Calculated properties

Within DFT-r2SCAN, the 237Np Mössbauer spectrum of Tl2HgNp3O12 in C2/m is found to have a mean isomer shift δ with respect to NpAl2 of -72 mm/s.